crystal, space group, system, method, Sommerfeld coefficient γ [mJ/(mol K²)]
hexagonal DyFe3B2, P6/mmm, +6.75% shear strain between [11-20] and [0001], PBEsol+DMFT, 27.966